{"formula": "intermetallic RuMo", "sg": "P3̄m1", "case": "at the lattice parameters of RuIr", "xc": "PBEsol", "DOS within ~0.2 eV of EF [states/eV per atom]": 0.874, "average Fermi velocity [10⁵ m/s]": 4.545, "polarization-averaged intraband plasma energy [eV]": 6.897, "ab-plane unscreened plasma frequency [eV]": 7.490, "c-axis Drude plasma frequency [eV]": 5.521, "direction-averaged ρλ [10⁻¹⁶ Ω m²]": 6.052}
{"formula": "lanthanum indium telluride LaIn₃Te₄", "sg": "Pm3̄m", "xc": "r²SCAN+rVV10", "cell volume per atom [Å³ per atom]": 33}
{"formula": "Bi₂Te₂Se", "sg": "R3̄m", "case": "2D form, 3L", "xc": "PBE+D3(BJ)", "energy of cleavage [J m⁻²]": 0.4}
{"formula": "Ag4WO4", "sg": "I4/mmm", "case": "(001) surface, 7.3 Å film", "xc": "HSE06@PBE", "theoretical direct gap Eg,dir [eV]": 0.744}
{"formula": "calcium palladium germanide Ca₃Pd₄Ge₄", "sg": "I4̄3m", "xc": "r²SCAN", "heat of formation [eV atom⁻¹]": -0.7}
{"formula": "intermetallic TiRu₂", "sg": "I4/mcm", "case": "at the lattice parameters of TiSb₂", "xc": "LDA", "DOS within ~0.4 eV of EF [states/eV per atom]": 1.680}
{"formula": "Ba3CaMoO7", "sg": "P21/m", "xc": "r²SCAN", "D_calc [g/cc]": 5.71, "cohesive energy Ec [eV atom⁻¹]": 5.73}
{"formula": "MoTe₄Br", "sg": "P1̄", "case": "2D form, 2L", "xc": "rVV10", "energy of cleavage [J m⁻²]": 0.4}
{"formula": "MnPb₂TeO₆", "sg": "C2/m", "xc": "r²SCAN+U", "magnetic moment per atom [μ_B/atom]": 0.0}
{"formula": "thiospinel FeCo₂S₄", "xc": "r²SCAN", "D_calc [g/cc]": 4.65, "energy relative to competing phases [meV/atom]": 17, "cohesive energy Ec [eV atom⁻¹]": 4.23}
{"formula": "Pd₂CaB₂C", "sg": "I4/mmm", "xc": "r²SCAN", "theoretical electronic band gap [eV]": 0.0}
{"formula": "LiGa3", "sg": "Pm-3m", "case": "on the lattice of ScGa3", "xc": "rSCAN", "DOS within ~0.2 eV of EF [states/eV per atom]": 0.342, "average Fermi velocity [10⁵ m/s]": 12.78}
{"formula": "orthorhombic potassium calcium fluoride", "sg": "Pnma", "xc": "r²SCAN+rVV10", "heat of formation [eV atom⁻¹]": -3.8}
{"formula": "Dy3Rh2PdBi3", "sg": "P-62m", "xc": "r²SCAN", "cell volume per atom [Å³ per atom]": 23}
{"formula": "GaTeCl", "sg": "Pnnm", "xc": "r²SCAN+rVV10", "minimum optical phonon frequency at q = 0 [cm-1]": 23, "top of the phonon spectrum at Γ with the LO–TO correction applied [cm-1]": 380, "smallest eigenvalue of the total (electronic + ionic) static dielectric tensor": 5.46}
{"formula": "rubidium scandium titanium oxide RbScTiO₄", "sg": "P2₁/m", "xc": "r²SCAN+rVV10", "bulk modulus K [GPa]": 82}